Computed values

Crystal	Space group	Method	Result
B₂Nb₄SSn	Amm2, no. 38	SevenNet-l3i5 (machine-learned potential)	unit cell volume (16 atoms) 244.6 Å³
AuNaSe₂Sr	P2/c, no. 13	PBEsol	unit-cell volume (10 atoms) 267.2 Å³; volume per atom 26.72 Å³
ScNiAs	Pnma	r²SCAN	volume of the unit cell 181.8 Å³; number of formula units Z 4
Li₂O₂Sr	I4₁/amd, no. 141	HSE06	volume of the conventional unit cell (Z = 4) 272.7 Å³
Mg2Cd3Se2Te3	F222	r²SCAN	unit cell volume 1279 Å³; number of atoms in the cell 40
Br₃Ca₂F	Pn-3m, no. 224	r²SCAN	unit cell volume 320.8 Å³; number of formula units Z 2
ordered MgS₀.₂₅Se₀.₇₅	P-6m2, no. 187	r²SCAN	unit cell volume (8 atoms) 189.9 Å³
H₄Li₄O₃S	Pm, no. 6	PBEsol	volume of the unit cell 112.3 Å³; number of atoms in the cell 12
Ag₄AuIn₅Sn₂	Cm, no. 8	PET-MAD-S 1.6 (machine-learned potential)	cell volume 538.7 Å³; number of formula units Z 2; volume per atom 22.45 Å³
PaOs3B	P-6m2	r2SCAN+rVV10	unit-cell volume 74.85 Å³; number of atoms in the cell 5
Ge2Si3C3Sn2	P3m1	MACE-MPA-0 (machine-learned potential)	cell volume 171.4 Å³; number of atoms in the cell 10
Na2TlLuO4	P2/m	r²SCAN	conventional cell volume 106.2 Å³; number of atoms in the cell 8; volume per atom 13.27 Å³
BaS₅SrY₂	C2/m, no. 12	r²SCAN	cell volume (144 atoms) 3789 Å³; volume per atom 26.31 Å³
θ-CuAl2	I4/mcm	PBE0	unit-cell volume (12 atoms) 176.3 Å³
Nb3TiB2Sn2	P3m1	PET-OMAD-S (machine-learned potential)	cell volume (Z = 1) 128.2 Å³
AgH₃Na₂	Cmc2₁, no. 36	r²SCAN	unit cell volume (24 atoms) 342.2 Å³
BaAs	P-62m	PET-OMat-S (machine-learned potential)	volume of the conventional unit cell (Z = 6) 444.3 Å³
HfNiSi₃Zr	Amm2, no. 38	PET-OMat-S (machine-learned potential)	conventional cell volume 194.4 Å³; number of atoms in the cell 12
CsS₆TaTi₂	P-6c2, no. 188	r²SCAN	unit-cell volume (20 atoms) 533.2 Å³; volume per atom 26.66 Å³
C₄H₁₂Cl₉NW₃	P-3m1, no. 164	r2SCAN+rVV10	volume of the unit cell 831.7 Å³; number of formula units Z 2; volume per atom 14.34 Å³
C₂HfTa	P4/mmm, no. 123	LDA	volume of the unit cell 45.22 Å³; number of atoms in the cell 4; volume per atom 11.31 Å³
AlCaPt₂Si	P4/nmm, no. 129	r²SCAN	volume of the conventional unit cell 179.1 Å³; number of formula units Z 2
Cl₅CsHg₄	C2/m, no. 12	r2SCAN+rVV10	volume of the unit cell (Z = 4) 1139 Å³
ScZr4TiPb4	P4/m	vdW-DF3-opt2	cell volume (Z = 1) 232.3 Å³
Ag₃Cu₃Sn₂	R-3m, no. 166	PET-OMat-S (machine-learned potential)	unit cell volume (hexagonal axes, 24 atoms) 410.6 Å³
RuPd4NiSi3	Amm2	r²SCAN	volume of the conventional unit cell 243.2 Å³; number of atoms in the cell 18; volume per atom 13.51 Å³
Cu5Al2	Cccm	r²SCAN	cell volume V (28 atoms) 353.1 Å³
O₄TiW	I-4m2, no. 119	r²SCAN	volume of the unit cell 131.1 Å³; number of formula units Z 2; volume per atom 10.92 Å³
Nb₂O₆Sn	R3, no. 146	MACE-MPA-0 (machine-learned potential)	unit cell volume (hexagonal axes, 81 atoms) 1166 Å³
ClLa₂MgO₅Y	Pcca, no. 54	r2SCAN+rVV10	cell volume V 612.0 Å³; number of formula units Z 4; volume per atom 15.30 Å³
CNbV	P4/nmm, no. 129	optB86b-vdW	cell volume (Z = 2) 73.43 Å³
Ga5As4Sb	I-4m2	PET-MAD-S 1.6 (machine-learned potential)	unit-cell volume (20 atoms) 479.5 Å³